First-principles data

r2SCAN+rVV10 with HSE06 band edges run on CsSmSiS4 (space group P212121) finished: E_C − E_F at the n-type dopability limit = 0.42 eV
r2SCAN+rVV10 with HSE06 band edges run on monoclinic Ge1 In1 La1 S4 (space group No. 4) finished: E_C − E_F at the n-type dopability limit = 1.63 eV
r2SCAN with HSE06 band edges run on BaZnPF (space group P4/nmm) finished: E_C − E_F at the n-type dopability limit = -0.32 eV